DFT results

Task: estimate the DFT-PBEsol result for Zn2GeTe4 in I-42m, #121 (-1.5% uniaxial strain along [100]).
Answer: lowest optical phonon at the zone centre (negative if imaginary) 52.51 cm⁻¹

Task: estimate the DFT-PBEsol result for RbK2ReO4 in I-4, #82 (+1.6% biaxial strain in the (001) plane, other dimensions held).
Answer: lowest optical phonon at the zone centre (negative if imaginary) 72.69 cm⁻¹